Crystal; Space group; Functional; Result
Th₂Tc₃CoSi₄; Ibam; r2SCAN; volume of the conventional unit cell (40 atoms) 688.4 Å³
La₂NiZn; R3m; r2SCAN; "unit-cell volume (hexagonal axes) 309.2 Å³; number of atoms in the cell 12; volume per atom 25.77 Å³"
CsEuAsS3; P21/c; r²SCAN+rVV10; unit-cell volume (Z = 4) 667.0 Å³
CsMgPt5Bi2; P4/mmm; r²SCAN+rVV10; "volume of the conventional unit cell 205.7 Å³; number of atoms in the cell 9"